Computed values

Formula & Space group & Method & Result \\
\hline
Fe₅AlS₈ & P3m1 & r2SCAN meta-GGA & conventional cell volume 277.5 Å³; number of atoms in the cell 14; volume per atom 19.82 Å³ \\
ScV₂C₂ & R3̄m & r2SCAN meta-GGA & unit cell volume (hexagonal axes, 15 atoms) 172.9 Å³ \\
PbV₂O₇ & Pa3̄ & r2SCAN meta-GGA & volume of the conventional unit cell 720.4 Å³; number of atoms in the cell 40; volume per atom 18.01 Å³ \\
rocksalt AgF & - & SCAN & volume of the conventional unit cell 118.7 Å³; number of formula units Z 4 \\
K₂PbBiSb & Ima2 & r2SCAN meta-GGA & unit cell volume (Z = 4) 859.6 Å³ \\
SiO2 & P6222 & CHGNet 0.3.0 (machine-learned potential) & cell volume V 126.5 Å³; number of formula units Z 3 \\
WGaSi & P222 & r2SCAN meta-GGA & cell volume V 256.0 Å³; number of atoms in the cell 18 \\
CuFeS₂ & I4̄ & SevenNet-0 (machine-learned potential) & volume of the unit cell 287.3 Å³; number of formula units Z 4 \\
ScPtPdZn & I4̄m2 & BEEF-vdW & unit cell volume (8 atoms) 130.5 Å³ \\
SiGe₂P₄ & P2₁/m & PET-OMAD-S (machine-learned potential) & volume of the conventional unit cell (Z = 2) 310.4 Å³ \\
beta-Mg₂Si & - & r2SCAN meta-GGA & unit cell volume (Z = 4) 253.3 Å³ \\
In2Si2O7 & P21/c & DFT (PBEsol) & volume of the conventional unit cell (Z = 2) 262.7 Å³ \\
Al₄SbAs₃ & P4̄3m & PET-MAD-S 1.6+D3(BJ) (machine-learned potential) & unit cell volume 193.1 Å³; number of formula units Z 1; volume per atom 24.14 Å³ \\
orthorhombic perovskite KCaF₃ & - & r2SCAN+rVV10 & cell volume 325.8 Å³; number of formula units Z 4; volume per atom 16.29 Å³ \\
CuPtF6 & I4/m & r2SCAN meta-GGA & cell volume 224.0 Å³; number of formula units Z 2 \\
SbSeBr & R3m & PET-OMat-S+D3(BJ) (machine-learned potential) & cell volume (hexagonal axes, 9 atoms) 268.1 Å³ \\